Compound & Space group & Case & Method & Remark & Result \\
\hline
Mg$_{4}$Au$_{2}$Ga & R-3m & - & r²SCAN & - & ρλ figure of merit along the worst transport axis 15.3 ×10⁻¹⁶ Ω m² \\
LaHfSbO6 & P-31c & at 300 K & r²SCAN & - & median mean free path of heat-carrying phonons 29 nm; median v$_{g}$ (heat carriers) 2.6 km/s; median τ$_{ph}$ (heat carriers) 10 ps \\
C$_{16}$H$_{12}$BrNO$_{2}$ & P-1 & - & r²SCAN & - & r²SCAN energy gap without spin-orbit interaction 3.03 eV \\
K$_{3}$NaBe$_{2}$H$_{8}$ & P-3m1 & - & r²SCAN & - & electron band mass 0.59 m_e \\
Zr$_{3}$TiSb$_{4}$ & R3 & - & r²SCAN & - & plasma frequency ω$_{p}$ 3.60 eV; Fermi-surface rms average of v$_{F}$ 4.85 ×10⁵ m/s; ρ$_{0}$ × λ 19.2 ×10⁻¹⁶ Ω m²; lowest plasma frequency ω$_{p}$ 3.58 eV; largest principal value of ω$_{p}$ 3.62 eV; resistivity × MFP along the best axis 19.1 ×10⁻¹⁶ Ω m² \\
sodium bromide (100) [Fm-3m] with a lead zirconate (001) [Pbam] overlayer & - & - & r²SCAN+rVV10 with HSE06 band edges & - & ΔE$_{v}$ (PbZrO$_{3}$ relative to NaBr) 0.0858 eV; ΔE$_{c}$ (PbZrO$_{3}$ relative to NaBr) -1.72 eV \\
HfO2 & Pca21 & vacancy of Hf next to interstitial H & PBE0 & v_Hf(-4) may not be converged; v_Hf can rearrange into a lower defect & association energy (> 0 is attractive) for V$_{\mathrm{Hf}}^{4-}$ + H$_{\mathrm{i}}^{+}$ → (V$_{\mathrm{Hf}}$-H$_{\mathrm{i}}$)$^{3-}$ 2.47 eV \\
film of tungsten diselenide (0001) [P6$_{3}$/mmc] on lutetium tantalate (010) [P2/c] & - & - & r²SCAN+rVV10 & - & interface separation energy 0.29 J m-2; shortest interatomic distance across the interface 3.04 angstrom; dipole-induced potential shift at the interface -0.01 eV \\